r²SCAN run on Ti3Sb2 (Pnma) finished: unit cell volume (20 atoms) = 401.4 Å³
HSE12 run on monoclinic intermetallic TiNb5Ni9 (Cm, #8) finished: cell volume V (30 atoms) = 394.2 Å³